First-principles data

intermetallic Li2AgSn (F-43m, #216) by PET-OMAD-S (machine-learned potential) -> cell volume (16 atoms) 272.0 Å³, volume per atom 17.00 Å³
zirconium beryllium hydride ZrBe2H2 (P-3m1, #164) by r2SCAN -> cell volume (5 atoms) 42.00 Å³
niobium molybdenum carbide NbMo3C3 (Pm-3m, #221) by r2SCAN -> cell volume (Z = 1) 81.13 Å³
barium indium aluminum oxide Ba2InAlO5 (Imma, #74) by HSE06 -> cell volume 549.0 Å³, number of formula units Z 4, volume per atom 15.25 Å³
2H AlCu3 martensite by PET-OMat-S (machine-learned potential) -> cell volume (8 atoms) 98.83 Å³
AgP4N7 (Pmn21, #31) by r2SCAN -> cell volume (24 atoms) 274.8 Å³
magnesium aluminum niobium carbide MgAl2Nb6C3 (Cc, #9) by PET-MAD-S 1.6 (machine-learned potential) -> cell volume (48 atoms) 715.2 Å³
Ta3W3Mo2 (Cmm2) by r2SCAN -> cell volume (Z = 2) 264.3 Å³
intermetallic La3Sc (Imm2, #44) by PBEsol -> cell volume (8 atoms) 253.1 Å³, volume per atom 31.64 Å³
Li2ThN2 (P-3m1) by r2SCAN -> cell volume 65.00 Å³, number of formula units Z 1
TlCaCl3 (Pnma) by r2SCAN+rVV10 -> cell volume (20 atoms) 569.0 Å³
Y2O2Se (P-3m1, #164) by HSE06 -> cell volume (5 atoms) 85.95 Å³, volume per atom 17.19 Å³
Ge2SiP4 (P2/m, #10) by r2SCAN+rVV10 -> cell volume (28 atoms) 625.8 Å³, volume per atom 22.35 Å³
intermetallic TiNi3Cu2 (P4/mmm, #123) by LDA -> cell volume (6 atoms) 66.65 Å³
Hg6STe5 (P3m1, #156) by SCAN+rVV10 -> cell volume 389.0 Å³, number of atoms in the cell 12, volume per atom 32.42 Å³
PbTaSbO6 (P-31c) by r2SCAN -> cell volume (Z = 2) 264.1 Å³
GeScBiTe4 (F222, #22) by r2SCAN -> cell volume 891.1 Å³, number of formula units Z 4
WAsTe (R-3m, #166) by r2SCAN+rVV10 -> cell volume (hexagonal axes, 18 atoms) 402.3 Å³
intermetallic CuGaZn (Pmmm, #47) by LDA -> cell volume 45.51 Å³, number of atoms in the cell 3, volume per atom 15.17 Å³
intermetallic La5AuIn4 (P4/mmm, #123) by r2SCAN -> cell volume 300.8 Å³, number of formula units Z 1
beta-CuRbC2 by SG4 -> cell volume (Z = 1) 99.09 Å³
Y2TiAlO6 (P4/mmm) by PBEsol -> cell volume (Z = 1) 106.7 Å³
intermetallic AlHf2Ti (P4/mmm, #123) by r2SCAN -> cell volume (Z = 1) 77.36 Å³, volume per atom 19.34 Å³
silver chromium titanium sulfide AgCrTiS4 (P2, #3) by r2SCAN -> cell volume (14 atoms) 268.1 Å³
Al4SnSb (P4/mmm) by revTPSS -> cell volume (6 atoms) 135.6 Å³, volume per atom 22.61 Å³
RaMnAm2S5 (I4/mcm) by r2SCAN -> cell volume 859.0 Å³, number of atoms in the cell 36
titanium vanadium nitride TiVN2 (P4/mmm, #123) by r2SCAN -> cell volume 37.12 Å³, number of formula units Z 1
mercury zinc selenide Hg2Zn3Se5 (Imm2, #44) by PBEsol -> cell volume 494.1 Å³, number of formula units Z 2
Mg4Ir7Sb6 (Im-3m) by r2SCAN -> cell volume (34 atoms) 619.1 Å³
Re2Y2CSi2 (C2/m, #12) by PBEsol -> cell volume (14 atoms) 233.6 Å³
intermetallic LiTaIrGa (F-43m, #216) by vdW-DF-cx -> cell volume 230.0 Å³, number of formula units Z 4
GeSi5 (C2/m) by PBE -> cell volume 501.7 Å³, number of atoms in the cell 24